Bi2SnS4 (bismuth tin sulfide) (No. 62) by r²SCAN+rVV10 -> ΔE_hull 21 meV atom⁻¹, cohesive energy Ec 3.43 eV per atom, ρ_calc 6.37 g cm⁻³, E_form (SOC) -0.358 eV per atom
Cd5ZnO6 (cadmium zinc oxide) (No. 12), conduction electrons by r²SCAN + SOC (remark: The undoped crystal's own electrons and holes change the coefficient by 10 μV/K or more up to 10¹⁸ per cm³ at 300 K, up to 10¹⁹ at 600 K and up to 10¹⁹ at 900 K, and the second set's often at heavier doping and lower temperature too. Those values hang on the gap, and on giving electrons and holes the same relaxation time. r2SCAN usually makes a gap too narrow. HSE06 gives these bands a gap of 1.02 eV) -> thermopower S with 1e+18 carriers/cm³ at 600 K -87 μV/K, thermopower S with 1e+19 carriers/cm³ at 600 K -113 μV/K, thermopower S with 1e+20 carriers/cm³ at 600 K -49 μV/K
Cr2Mo3N6 (chromium molybdenum nitride) (No. 8) by r²SCAN -> magnetic moment 0.00 μ_B/atom
ZnAl3 intermetallic (No. 166) by r²SCAN -> superconducting gap Δ 0.11 meV, λL 22 nm, coherence length ξ 1900 nm, phonon-enhanced Sommerfeld coefficient 4.6 mJ/(K² mol of formula units), DOS at EF summed over both spin channels 0.34 per eV per atom, unscreened plasma frequency 10.7 eV
MgGa4O7 (magnesium gallium oxide) (No. 15), V_Mg defect by r²SCAN with HSE06 band edges (remark: further charges may be stable) -> no-phonon line energy for electron trapping by the defect in charge state -1 2.44 eV, relaxation energy for electron capture in charge state -1 0.77 eV, mean phonon energy of the q → q − 1 electron-capture transition with q = -1 59 meV, classical barrier for electron capture by multiphonon emission at a center of charge -1 0.91 eV, PL peak position for radiative electron capture by the -1 charge state 1.67 eV, 300 K emission peak width (FWHM) for capture of a CBM electron by the -1 charge state 0.55 eV
Rb3ErBi2S6 (rubidium erbium bismuth sulfide) (No. 12) by r²SCAN+rVV10 -> sulfur 3p occupation number per atom 4.9, mean energy of the filled sulfur 3p states measured from the valence band edge -1.72 eV
Cu2O3 (Fdd2), V on Cu's site by r²SCAN with HSE06 band edges (remark: further charges may be stable) -> unpaired electron count at charge +2 0.00, unpaired electron count at charge +1 1
RbScMgBr6 (rubidium scandium magnesium bromide) (No. 149) by MACE-MPA-0 (machine-learned potential) (remark: without LO-TO splitting) -> highest Γ-point phonon frequency 283 cm⁻¹